DFT results

crystal & symmetry & theory & result \\
\hline
B2 RhGa & Pm-3m & r2SCAN meta-GGA & imaginary dielectric function ε$_{2}$ (interband only) at 3 eV 12; imaginary dielectric function ε$_{2}$ (interband only) at 5 eV 4.6 \\
YRu$_{2}$RhB & P4/mmm & r2SCAN meta-GGA & imaginary dielectric function ε$_{2}$ (interband only) at 0.5 eV 22; imaginary dielectric function ε$_{2}$ (interband only) at 0.75 eV 27; imaginary dielectric function ε$_{2}$ (interband only) at 1 eV 35; imaginary dielectric function ε$_{2}$ (interband only) at 1.25 eV 24; imaginary dielectric function ε$_{2}$ (interband only) at 1.5 eV 20; imaginary dielectric function ε$_{2}$ (interband only) at 2 eV 13 \\
Y$_{4}$SnPS$_{2}$ & P2/m & r2SCAN meta-GGA & imaginary dielectric function ε$_{2}$ (interband only) at 0.5 eV 9.6; imaginary dielectric function ε$_{2}$ (interband only) at 0.75 eV 7.1; imaginary dielectric function ε$_{2}$ (interband only) at 1 eV 6.2; imaginary dielectric function ε$_{2}$ (interband only) at 1.25 eV 8.2; imaginary dielectric function ε$_{2}$ (interband only) at 1.5 eV 8.9; imaginary dielectric function ε$_{2}$ (interband only) at 2 eV 7.7 \\
Ta7B4C4 & Immm & r2SCAN meta-GGA & imaginary dielectric function ε$_{2}$ (interband only) at 0.5 eV 45; imaginary dielectric function ε$_{2}$ (interband only) at 0.75 eV 32; imaginary dielectric function ε$_{2}$ (interband only) at 1 eV 28; imaginary dielectric function ε$_{2}$ (interband only) at 1.25 eV 24; imaginary dielectric function ε$_{2}$ (interband only) at 1.5 eV 23; imaginary dielectric function ε$_{2}$ (interband only) at 2 eV 31 \\